DFT results

Calculations on HfZr4S10 (I4/m) with PBE yield a conventional cell volume of 616.8 Å³ and a number of formula units Z of 2. With r2SCAN+rVV10, we obtain for NaTl4O2I (P-1) a conventional cell volume of 426.7 Å³ and a number of formula units Z of 2.